AgAu2VO4 in C2/c was studied in PBE+U, where its cell volume equals 546.6 Å³ and its number of atoms in the cell equals 32.
Within r2SCAN+D4, SbOBr in P21/m is found to have a unit cell volume of 149.3 Å³ and a number of atoms in the cell of 6.
Within r2SCAN, Zn4Hf3O10 in Pmn21 is found to have a unit cell volume of 413.4 Å³ and a number of atoms in the cell of 34.
K2GeBr6 in P4/mnc was studied in PET-OMat-S (machine-learned potential), where its volume of the unit cell (Z = 2) equals 604.5 Å³ and its volume per atom equals 33.58 Å³.
Sr4AuGa in P4/mmm was studied in PBEsol, where its conventional cell volume (Z = 1) equals 211.0 Å³.
Cu3VSe2S2 in Cmm2 was studied in PBE, where its unit cell volume equals 339.7 Å³ and its number of formula units Z equals 2.
zinc-blende InP was studied in GFN1-xTB (tight binding), where its unit cell volume equals 213.3 Å³ and its number of atoms in the cell equals 8.
Within PET-OMat-S (machine-learned potential), Ga3GeCN3 in Pm is found to have a unit-cell volume (8 atoms) of 95.05 Å³.
W2Pd3Pt3 in C222 was studied in PBEsol, where its unit cell volume equals 236.3 Å³ and its number of formula units Z equals 2.
Within rVV10, TiVTaS6 in P3m1 is found to have a unit cell volume of 172.2 Å³ and a number of formula units Z of 1.
Tl2Ac2PaS6 in C2/m was studied in r2SCAN+rVV10, where its volume of the conventional unit cell equals 701.6 Å³, its number of formula units Z equals 2 and its volume per atom equals 31.89 Å³.
Within SevenNet-l3i5+D3(BJ) (machine-learned potential), Sn3HfO8 in C222 is found to have a unit-cell volume (24 atoms) of 336.0 Å³ and a volume per atom of 14.00 Å³.
Within MACE-MPA-0 (machine-learned potential), ordered Ge0.25Si0.75 in Cm is found to have a unit cell volume of 505.9 Å³ and a number of atoms in the cell of 24.
ordered CoGe0.5Si0.5 in P21 was studied in r2SCAN, where its unit cell volume (8 atoms) equals 89.92 Å³.
Within r2SCAN, Ta4VW2SnS2 in P4/mmm is found to have a unit cell volume of 183.5 Å³ and a number of atoms in the cell of 10.
Within PET-OMAD-S (machine-learned potential), ZrTiGe2 in Pmmn is found to have a unit cell volume of 137.7 Å³ and a number of formula units Z of 2.